Simulation summary

DFT-r2SCAN gives Co2NiPt (space group Pmm2) a magnetization M of 1.3 μB/atom.

DFT-r2SCAN gives CaYCuS3 (space group P2_1/m) an E_hull of 15 meV atom⁻¹, an energy of cohesion of 5.05 eV atom⁻¹ and a ρ of 3.75 g/cc.

DFT-HSE06 predicts that SnPbGe4 (space group Imm2) (under +2.25% shear between [010] and [100]) has a lowest optical phonon frequency at Γ (imaginary shown as negative) of 35.16 cm⁻¹.

r2SCAN+U gives (NH4)2NaVF6 (space group C2/m) a magnetization M of 0.1 μB/atom.

DFT-HSE06 predicts that Na4HgI4 (space group I4/m) has a calculated min. direct gap of 4.58 eV, a calculated band gap including spin-orbit coupling of 4.21 eV and a calculated direct band gap with SOC of 4.21 eV.

r2SCAN with HSE06 band edges predicts that the V_Sc defect in ScGa3N4 (space group Cm) (remark: further charges may be stable) has a (2+/3+) triple donor level above the valence band of 1.17 eV, a (2+/3+) triple donor level below the conduction band of 2.22 eV, a (+/2+) double donor level above the valence band of 1.31 eV, a (+/2+) double donor level below the conduction band of 2.08 eV, a (0/+) donor level above the valence band of 1.40 eV and a (0/+) donor level below the conduction band of 1.98 eV.

DFT-r2SCAN gives La4ZnGaN (space group Cmcm) (remark: metallic, and in good metals electrons carry most of the heat) a K/G of 2.25, a vl of 3.89 km s⁻¹, a sound velocity vT (shear mode) of 2.05 km s⁻¹, an average acoustic velocity of 2.29 km s⁻¹, a Debye temperature θD of 225 K and a κL,min of 0.48 W m⁻¹ K⁻¹.

r2SCAN + SOC predicts that holes in Sr3P6O6N8 (space group P-3) has a Seebeck coefficient S at T = 900 K and doping concentration 1e+18 cm⁻³ of 704 uV/K, a Seebeck coefficient S at T = 900 K and doping concentration 1e+19 cm⁻³ of 506 uV/K, a Seebeck coefficient S at T = 900 K and doping concentration 1e+20 cm⁻³ of 307 uV/K and a Seebeck coefficient S at T = 900 K and doping concentration 1e+21 cm⁻³ of 112 uV/K.